- orthorhombic CaGa₄La in Immm, No. 71: DFT-r2SCAN electric field gradient V_zz at Ca -1.05 ×10²¹ V/m², EFG asymmetry (Ca) 0.11, abs(C_Q) for Ca 1.04 MHz, highest pure quadrupole resonance frequency of calcium 0.222 MHz, electric field gradient V_zz at La -3.14 ×10²¹ V/m², EFG asymmetry (La) 0.05
- orthorhombic ordered Rb₂AuAs₀.₅P₀.₅ in Amm2, No. 38: DFT-HSE06 computed band gap E_g 1.50 eV
- rhombohedral ordered Cd₀.₄Zn₀.₆S₀.₄Te₀.₆ in R3m, No. 160, +0.8% biaxial strain in the (0001) plane: PET-OMat-S+D3(BJ) (machine-learned potential) energy difference ΔE with respect to the unstrained lattice 1.051 meV per atom, mean in-plane stress (negative in compression) 0.753 GPa
- tetragonal LiZnPS₄ (lithium zinc thiophosphate) in I-4, No. 82, at 600 K: DFT-r2SCAN median mean free path of heat carriers 26 nm, median phonon group velocity (heat-carrying modes) 2.5 km s⁻¹, median heat-carrier lifetime 8.8 ps
- rhombohedral SbSiTe₃ in R-3, No. 148: r2SCAN+rVV10 sliding energy barrier 1.60 meV Å⁻², sliding barrier ΔE_slide (larger value if there are two inequivalent gaps) 1.60 meV Å⁻²
- tetragonal CaRh₂V in P4/mmm, No. 123: DFT-r2SCAN abs(C_Q) for V 1.06 MHz, highest pure quadrupole resonance frequency of vanadium 0.227 MHz, electric field gradient V_zz at Rh -3.37 ×10²¹ V/m², EFG asymmetry (Rh) 0.00
- rhombohedral Ba₂LaO₆Sb in R-3, No. 148: DFT-HSE06 computed minimum vertical band gap 5.799 eV
- rhombohedral ordered AlAs₀.₂Sb₀.₈ in R3m, No. 160, +2% uniaxial strain along [1-100]: DD-r2SCANH+SOC computed minimum vertical band gap 0.989 eV
- tetragonal Ca₂NiPt₄Sb₃ in P-4m2, No. 115: DFT-r2SCAN shortest Pt–Sb bond length 2.56 Å, shortest Ni–Pt bond length 2.58 Å, shortest Ca–Sb bond length 3.41 Å
- tetragonal AlO₄SmSr in I4mm, No. 107: DFT-r2SCAN hole effective mass in the ab plane 0.95 m0, c-axis hole mass m_h,c 22 m0
- tetragonal AIS, point defect Ti_Ag: the study of a defect (r2SCAN, along one configuration coordinate) full width at half maximum of the defect emission at 300 K 0.30 eV, Huang–Rhys parameter S of the defect center 8.9
- cubic scandium(III) oxide in Ia-3, No. 206, (Al_Sc + Hᵢ) complex: DFT-r2SCAN (remark: Al_Sc–H_i(-1) is lower with its parts further apart) (1+/1−) defect level above the top of the valence band 3.13 eV
- orthorhombic KO₇Rb₂U₂ in Cmcm, No. 63: r2SCAN+U fully spin-polarised energy range at the top of the valence band 0.91 eV, energy separation between the spin-up and spin-down conduction band minima 0.04 eV
- monoclinic GaPd₆SnSr₂ in C2/m, No. 12: DFT-r2SCAN position of the reflectivity dip 720 nm, R_min at the reflectivity dip 48 %
- triclinic Cr₂F₁₂Mg in P-1, No. 2: r2SCAN+SOC spin-only magnetisation 0.13 T
- orthorhombic Sb₃Ti₅ in Pnma, No. 62: DFT-r2SCAN 3d-projected local density of states at the Fermi level per eV per titanium atom 1.00, 5s-projected local density of states at the Fermi level per eV per antimony atom 0.008, 5p-projected local density of states at the Fermi level per eV per antimony atom 0.10